formula & space group & functional & result \\
\hline
Cs$_{2}$AgPdBr$_{5}$ & P4/mmm, No. 123 & r²SCAN+rVV10 & electrons per atom (filled shells, Br 4p) 5.5; band centre from the valence band top (filled shells, Br 4p) -2.27 eV \\
Nb$_{2}$NiSe$_{4}$S$_{2}$ & C2/m, No. 12 & r²SCAN+rVV10 & electrons per atom (filled shells, Ni 3d) 8.7; band centre from the Fermi level (filled shells, Ni 3d) -1.95 eV; electrons per atom (filled shells, Nb 4d) 3.9; electrons per atom (filled shells, Se 4p) 4.3; band centre from the Fermi level (filled shells, Se 4p) -3.32 eV; electrons per atom (filled shells, S 3p) 4.4 \\